{"formula": "Au₃F₉Pd", "sg": "#9", "xc": "DFT (r2SCAN)", "mean Bader basin volume (Pd) [Å³]": 11.1, "mean Bader basin volume (Au) [Å³]": 20.8, "mean Bader basin volume (F) [Å³]": 14.2}
{"formula": "silicon scandium oxynitride glass (Si₀.₈Sc₀.₂O₁.₃₃₅N₀.₃₇₇)", "xc": "hybrid DFT (HSE06)", "remark": "a learned potential made the glass", "theoretical gap with tail states [eV]": 4.467}
{"formula": "BrCl₈Pa₂", "sg": "#12", "xc": "r2SCAN+rVV10", "nearest neighbours (Pa–Cl) [Å]": 2.49, "nearest neighbours (Pa–Br) [Å]": 2.88}
{"formula": "F₆K₃NO₃Si", "sg": "#194", "case": "n-type conduction", "xc": "r2SCAN + SOC", "remark": "The electrons are so heavy that they may hop rather than move in bands, which the calculation assumes", "highest power factor over relaxation time (300 K) [×10¹⁰ W/(m K² s)]": 3.6, "highest power factor over relaxation time (600 K) [×10¹⁰ W/(m K² s)]": 3.0, "highest power factor over relaxation time (900 K) [×10¹⁰ W/(m K² s)]": 2.3}
{"formula": "FrPbF5", "sg": "Imma", "xc": "DFT (r2SCAN)", "energy above hull [meV/atom]": 0.0, "density [g/cm³]": 5.49, "formation energy with spin-orbit coupling [eV/atom]": -2.379}
{"formula": "Br₄Cs₂F₂W", "sg": "#139", "xc": "hybrid DFT (HSE06)", "theoretical band gap [eV]": 1.79}
{"formula": "Cs₃I₈Mn₂", "sg": "#166", "xc": "hybrid DFT (HSE06)", "theoretical gap of one spin [eV]": 4.51}
{"formula": "AgPd₂Zn", "sg": "#225", "xc": "DFT (r2SCAN)", "volume [Å³/atom]": 15.0}
{"formula": "ZnC4N2S4O8F12", "sg": "P21/c", "xc": "r2SCAN+rVV10", "elastic constant (C11) [GPa]": 34.2, "elastic constant (C12) [GPa]": 9.0, "elastic constant (C13) [GPa]": 4.9, "elastic constant (C22) [GPa]": 39.8, "elastic constant (C23) [GPa]": 4.8, "elastic constant (C33) [GPa]": 31.8}
{"formula": "CaGa₆Pd", "sg": "#123", "xc": "DFT (r2SCAN)", "permittivity at 633 nm (ε1)": -3.6, "permittivity at 633 nm (ε2)": 25}
{"formula": "Ba8Sr6Ir", "sg": "R-3", "case": "193Ir Mössbauer spectrum", "xc": "DFT (r2SCAN)", "isomer shift against Ir metal (Ir) [mm/s]": 3.21}
{"formula": "C6H2PO2F5", "sg": "P21", "case": "S on F's site, site 2a at 0.22 0.74 0.64", "xc": "r2SCAN+rVV10 with HSE06 band edges", "transition level above valence band (+1/0) [eV]": 0.57, "transition level below conduction band (+1/0) [eV]": 4.47, "transition level above valence band (0/-1) [eV]": 2.83, "transition level below conduction band (0/-1) [eV]": 2.21}
{"formula": "non-crystalline Zr–Si (79 at.% Zr and 21 at.% Si)", "xc": "DFT (r2SCAN)", "remark": "a learned potential made the glass", "density [g/cm³]": 6.112, "mean coordination": 12.093, "mean bond length [Å]": 3.118, "formation energy [eV/atom]": -0.327}
{"formula": "Cu2NiSnS4", "sg": "P1", "xc": "DFT (r2SCAN)", "nearest neighbours (Ni–S) [Å]": 2.25, "nearest neighbours (Cu–S) [Å]": 2.28, "nearest neighbours (Sn–S) [Å]": 2.43}
{"formula": "Ir₃Pb₂Pt₂Sn₄", "sg": "#164", "xc": "DFT (r2SCAN)", "net magnetic moment [μB/atom]": 0.00}
{"formula": "BaH₂S₈", "sg": "#2", "xc": "r2SCAN+rVV10", "field gradient Vzz (Ba) [×10²¹ V/m²]": 11.4, "field gradient's asymmetry (Ba)": 0.56, "quadrupole coupling size (Ba) [MHz]": 65.1, "highest NQR line (Ba) [MHz]": 34.2, "field gradient Vzz (H) [×10²¹ V/m²]": 2.00, "field gradient's asymmetry (H)": 0.14}